Calculated properties

r2SCAN meta-GGA gives PdMn₂S₄ in Fd3̄m a reflectance (450 nm) of 40 %, a reflectance (550 nm) of 33 %, a reflectance (633 nm) of 47 % and a reflectance (650 nm) of 47 %.
r2SCAN meta-GGA gives Mg₂Sc₆O in Fm3̄m a reflectance (450 nm) of 40 %, a reflectance (550 nm) of 50 %, a reflectance (633 nm) of 61 % and a reflectance (650 nm) of 61 %.